First-principles data

Ba2FeTaO6 (Fm-3m) / PBE+U / conventional cell volume: 546.4 Å³ / number of formula units Z: 4
BaMgHg2Al2 (P-3m1) / r2SCAN+SOC / conventional cell volume: 148.2 Å³ / number of formula units Z: 1
Ti3CuAg2S8 (R-3m) / N12 / conventional cell volume (hexagonal axes): 782.6 Å³ / number of formula units Z: 3
Br6 Fr2 Lu1 Na1 (No. 225) / r2SCAN+rVV10 / conventional cell volume (Z = 4): 1395 Å³ / volume per atom: 34.87 Å³